Computed values

Calculations on AgInO8S2 (space group C2/m) with PBEsol yield a cell volume (Z = 2) of 329.2 Å³. Calculations on Mn6Bi3Se2S (space group C2/m) with r²SCAN (remark: not the ground state) yield a unit cell volume (Z = 2) of 524.2 Å³. With PBEsol, we obtain for OPSiV (space group Pmc21) (remark: not the ground state) a volume of the unit cell of 108.4 Å³, a number of formula units Z of 2 and a volume per atom of 13.55 Å³. Calculations on Hf2S3Te (space group P3m1) with PBE+D3(BJ) yield a cell volume of 138.1 Å³ and a number of formula units Z of 1. Calculations on FeGdO3 perovskite with PBE yield a volume of the conventional unit cell (20 atoms) of 233.8 Å³ and a volume per atom of 11.69 Å³. Calculations on Mn3MoN4 (space group P-43m) with r²SCAN yield a cell volume of 98.00 Å³, a number of atoms in the cell of 8 and a volume per atom of 12.25 Å³. Calculations on rock-salt SrTe (space group Fm-3m) with WC yield a volume of the conventional unit cell of 288.7 Å³ and a number of atoms in the cell of 8. With RPBE, we obtain for rock-salt PbTe a volume of the conventional unit cell (Z = 4) of 292.3 Å³.